C14H12F2N6O2S (P-1) by r2SCAN+rVV10 => distance to the convex hull 321 meV per atom, cohesive energy per atom 4.92 eV per atom, mass density 1.67 g/cm³
GeI4 (C2/c) by GLLB-SC => computed energy gap 3.37 eV
Ag2CdSiSe2S2 (#5) by HSE06 => computed energy gap 1.70 eV
UFe4Si4 (I4/m), +3.6% biaxial strain in the (001) plane, other dimensions held by MS0 (remark: not the ground state) => magnetic moment per atom 0.37 μ_B/atom